At the r²SCAN + spin-orbit coupling level, holes in the valence band of Sr$_{2}$LaGaO$_{5}$ (Fmmm, no. 69) shows a highest power factor normalised by the relaxation time at 300 K of 14 ×10¹⁰ W/(m K² s), a highest power factor normalised by the relaxation time at 600 K of 38 ×10¹⁰ W/(m K² s) and a highest power factor normalised by the relaxation time at 900 K of 54 ×10¹⁰ W/(m K² s). At the r²SCAN + spin-orbit coupling level, electron transport in B1 lanthanum monophosphide (remark: The undoped crystal's own electrons and holes change the coefficient by 10 μV/K or more up to 10¹⁹ per cm³ at 300 K, up to 10¹⁹ at 600 K and up to 10²⁰ at 900 K, and the second set's often at heavier doping and lower temperature too. Those values hang on the gap, and on giving electrons and holes the same relaxation time. r2SCAN usually makes a gap too narrow. HSE06 gives these bands a gap of 0.07 eV) shows a maximum S²σ/τ at 900 K for abs(S) ≥ 100 μV/K of 37 ×10¹⁰ W/(m K² s). At the r²SCAN + spin-orbit coupling level, holes in the valence band of Ba$_{2}$RuH$_{6}$ (Fm$\bar{3}$m, no. 225) (remark: The holes are so heavy that they may hop rather than move in bands, which the calculation assumes) shows a highest power factor normalised by the relaxation time at 300 K of 11 ×10¹⁰ W/(m K² s), a highest power factor normalised by the relaxation time at 600 K of 18 ×10¹⁰ W/(m K² s) and a highest power factor normalised by the relaxation time at 900 K of 18 ×10¹⁰ W/(m K² s). At the r²SCAN + spin-orbit coupling level, electrons in Sb2AsSe2 (C2/m) (remark: The undoped crystal's own electrons and holes change the coefficient by 10 μV/K or more up to 10¹⁸ per cm³ at 300 K, up to 10¹⁹ at 600 K and up to 10²⁰ at 900 K, and the second set's often at heavier doping and lower temperature too. Those values hang on the gap, and on giving electrons and holes the same relaxation time. r2SCAN usually makes a gap too narrow. HSE06 gives these bands a gap of 0.29 eV) shows a maximum S²σ/τ at 300 K for abs(S) ≥ 100 μV/K of 5.1 ×10¹⁰ W/(m K² s), a maximum S²σ/τ at 600 K for abs(S) ≥ 100 μV/K of 17 ×10¹⁰ W/(m K² s) and a maximum S²σ/τ at 900 K for abs(S) ≥ 100 μV/K of 38 ×10¹⁰ W/(m K² s).